* marcasite lithium superoxide (Pnnm), (101) slab, O termination above Li: r²SCAN filled surface states above valence top 0.31 eV, tensile surface stress averaged over directions 0.7 N/m
* trilithium niobate (P2/c), (10-1) slab, Li3NbO4 termination above Li3NbO4: r²SCAN filled surface states above valence top 0.38 eV, tensile surface stress averaged over directions 1.9 N/m
* O3-sodium chromium oxide (R-3m), (10-11) slab, half a plane of Na termination above O: r2SCAN+U filled surface states above valence top 0.37 eV, empty surface states below conduction bottom 0.76 eV, tensile surface stress averaged over directions 0.7 N/m